First-principles data

compound; space group; method; total magnetic moment per formula unit [μB]
Cu₁₆Zn₇BeGe₈S₃₂; P-42m; r²SCANh; 0.00